{"compound": "TiIr2Ni", "space_group": "I-4m2", "system": "on the lattice of TiCo2Ni", "method": "DFT (PBEsol)", "net magnetization [μ_B/atom]": 0.00}
{"compound": "orthorhombic Am1 Ce1 Po6", "space_group": "Amm2", "method": "r²SCAN+rVV10", "unscreened plasma frequency [eV]": 4.68, "rms electron group velocity at EF [×10⁵ m/s]": 6.97, "bulk resistivity × electron mean free path [×10⁻¹⁶ Ω m²]": 22.0, "minimum plasma frequency [eV]": 0.62, "largest intraband plasma frequency [eV]": 5.72, "ρλ along the most favorable axis [×10⁻¹⁶ Ω m²]": 14.8}